DFT results

[r2SCAN meta-GGA] tetragonal CaZnSi₂As₄ in I4̄: formation energy = -0.4 eV per atom
[PET-MAD-S 1.6 (machine-learned potential)] SrCa2Pt8Pd in C2/m, neutral Pt-on-Ca antisite, 36-atom cell, from the pure elements: E_form = 3.4 eV